DFT results

[rVV10] Lu2PbI2 (R-3m): DOS near E_F (about ±0.2 eV) = 0.142 states/eV per atom
[r²SCAN] CaSn2O4 (011) surface (No. 74), terminated by a half-occupied layer of Ca over Sn: surface energy σ = 0.56 J/m2